DFT results

Q: What does DFT (PBE) give for Pt5Ba4Si3 (R3)?
A: The crystal density is 8.61 g cm⁻³, the energy relative to competing phases is 55 meV per atom, the atomization energy per atom is 4.94 eV per atom and the Fermi-level density of states is 0.56 per eV per atom.

Q: What does DFT (PBE) give for TlNaSe2 (I-42d) (no spin)?
A: The crystal density is 4.78 g cm⁻³ and the atomization energy per atom is 2.65 eV per atom.

Task: estimate the r2SCAN+U result for V3Li5O8 (P2/m).
Answer: crystal density 3.76 g cm⁻³ and energy relative to competing phases 26 meV per atom

Q: What does r2SCAN+rVV10 give for BiRbO2 (C2/c)?
A: The crystal density is 6.62 g cm⁻³ and the atomization energy per atom is 3.78 eV per atom.